Simulation summary

compound	space group	theory	result
SrMgAl	Imma	DFT (r2SCAN)	resistivity–mean free path product along the worst axis 18.5 ×10⁻¹⁶ Ω m²
Ca6PtAu5	Cmmm	DFT (r2SCAN)	resistivity–mean free path product along the worst axis 10.5 ×10⁻¹⁶ Ω m²
Y2Rh3ZnGa4	P-4m2	DFT (r2SCAN)	resistivity–mean free path product along the worst axis 31.4 ×10⁻¹⁶ Ω m²
Pd3BiSb2	Cmcm	DFT (r2SCAN)	resistivity–mean free path product along the worst axis 13.8 ×10⁻¹⁶ Ω m²
Sr6AuAs2N	P2_1/c	r²SCAN+rVV10	resistivity–mean free path product along the worst axis 705 ×10⁻¹⁶ Ω m²
Sc2ZrCu3	Cmmm	DFT (r2SCAN)	resistivity–mean free path product along the worst axis 16.8 ×10⁻¹⁶ Ω m²
V6NS2	C2/m	DFT (r2SCAN)	resistivity–mean free path product along the worst axis 18.6 ×10⁻¹⁶ Ω m²
V5Fe3	P4/mmm	DFT (r2SCAN)	resistivity–mean free path product along the worst axis 30.2 ×10⁻¹⁶ Ω m²; current spin polarization 22 %
Ba4Sr3	P6/mmm	DFT (r2SCAN)	resistivity–mean free path product along the worst axis 91.1 ×10⁻¹⁶ Ω m²; current spin polarization 15 %
AuSn2GeTe4	P2/m	r²SCAN+rVV10	resistivity–mean free path product along the worst axis 28.5 ×10⁻¹⁶ Ω m²
Ti5Pd4Zn	Pmmm	DFT (r2SCAN)	resistivity–mean free path product along the worst axis 15.7 ×10⁻¹⁶ Ω m²
PtAg2Au4	C2/m	DFT (r2SCAN)	resistivity–mean free path product along the worst axis 21.0 ×10⁻¹⁶ Ω m²
K3YOs2O9	P-3m1	DFT (r2SCAN)	resistivity–mean free path product along the worst axis 167 ×10⁻¹⁶ Ω m²
Ca2Ni3Ga9	C2/c	DFT (r2SCAN)	resistivity–mean free path product along the worst axis 40.4 ×10⁻¹⁶ Ω m²
SrCoRhGe2	I-4m2	DFT (r2SCAN)	resistivity–mean free path product along the worst axis 29.3 ×10⁻¹⁶ Ω m²
ScHfZr4Ge4	P4/m	DFT (r2SCAN)	resistivity–mean free path product along the worst axis 26.6 ×10⁻¹⁶ Ω m²; current spin polarization 16 %